* Ca<sub>2</sub>VO<sub>3</sub> (space group Immm): BLYP (remark: doubtful) hole effective mass m<sub>h</sub>* harmonically averaged over directions 4.338 m_0
* Tl<sub>2</sub>InVF<sub>6</sub> (space group P-1): HSE06 calculated minimum direct band gap 3.43 eV, calculated E<sub>g</sub>^SOC 3.30 eV
* FrBe2(BO3)F2 (space group R32): r²SCAN electron effective mass 0.46 m_0
* YTiRu<sub>2</sub> (space group P4/mmm): r²SCAN average atomic basin volume of yttrium from Bader analysis 13.9 Å³, average atomic basin volume of titanium from Bader analysis 9.7 Å³, average atomic basin volume of ruthenium from Bader analysis 21.9 Å³
* Na2Fe(SO4)2·4H2O (space group P21/c): HSE06 calculated minimum direct band gap 4.36 eV
* CaPdCuAs<sub>2</sub> (space group I-4m2): r²SCAN Pd 4d electron count per atom (filled states) 9.4, E<sub>F</sub>-referenced center of mass of the occupied Pd 4d partial DOS -3.54 eV, Cu 3d electron count per atom (filled states) 9.8, E<sub>F</sub>-referenced center of mass of the occupied Cu 3d partial DOS -3.26 eV, As 4s electron count per atom (filled states) 1.7, E<sub>F</sub>-referenced center of mass of the occupied As 4s partial DOS -11.86 eV
* Mg<sub>2</sub>Cd<sub>4</sub>S<sub>3</sub>Se<sub>3</sub> (space group P3m1), (0001) plane strained biaxially by +1%: r²SCAN frequency of the lowest Γ-point optical mode (negative values denote imaginary frequencies) 25.10 cm⁻¹, ε<sub>∞</sub> (isotropic average) 5.181, directionally averaged long-wavelength refractive index 2.276
* InS (space group I4/mmm), holes: r2SCAN+SOC (remark: The undoped crystal's own electrons and holes change the coefficient by 10 μV/K or more up to 10¹⁹ per cm³ at 600 K and up to 10²⁰ at 900 K, and the second set's often at heavier doping and lower temperature too. Those values, of which some even have their sign reversed, hang on the gap, and on giving electrons and holes the same relaxation time. r2SCAN usually makes a gap too narrow. HSE06 gives these bands a gap of 0.63 eV) Seebeck coefficient at 900 K and a carrier concentration of 1e+18 cm⁻³ -1 μV/K, Seebeck coefficient at 900 K and a carrier concentration of 1e+19 cm⁻³ 89 μV/K, Seebeck coefficient at 900 K and a carrier concentration of 1e+20 cm⁻³ 225 μV/K, Seebeck coefficient at 900 K and a carrier concentration of 1e+21 cm⁻³ 110 μV/K
* CaZnF4 (space group I41/a), electrons: r2SCAN+SOC (PF/τ)_max (300 K) 3.2 ×10¹⁰ W/(m K² s), (PF/τ)_max (600 K) 8.8 ×10¹⁰ W/(m K² s), (PF/τ)_max (900 K) 16 ×10¹⁰ W/(m K² s)
* Ca<sub>3</sub>Pt<sub>8</sub>Bi (space group R3m): r²SCAN DOS at the Fermi level (SOC included) 0.53 per eV per atom
* InNbF<sub>6</sub>(110) (space group Fm-3m), terminated by 2 F over InNbF<sub>2</sub>: r²SCAN displacement of surface fluorine atoms away from the middle of the slab -0.21 Å
* tungsten carbide (11-20) on top of gadolinium tantalate (001): r2SCAN+rVV10 minimum distance across the interface d<sub>min</sub> 2.10 Å, interface dipole barrier 0.819 eV
* BaPdAuSn2 (space group P4/nmm), 119Sn Mössbauer spectrum: r²SCAN average isomer shift relative to CaSnO<sub>3</sub> or SnO<sub>2</sub> 2.04 mm/s
* non-crystalline Nb<sub>2</sub>O<sub>5</sub>-WO<sub>3</sub>-SiO<sub>2</sub> (36.1 mol% WO<sub>3</sub> and 13.5 mol% SiO<sub>2</sub>, balance Nb<sub>2</sub>O<sub>5</sub>): r2SCAN+rVV10 (remark: a learned potential made the glass; the cells have voids) longitudinal sound speed c<sub>L</sub> 3.61 km s⁻¹, transverse sound velocity 2.09 km s⁻¹
* MgIBr (space group P3m1): r2SCAN+rVV10 shear modulus G 11 GPa, Young's modulus E 29 GPa
* La6As2Te3Se (space group C2/m): HSE06 calculated E<sub>g</sub>^SOC 0.00 eV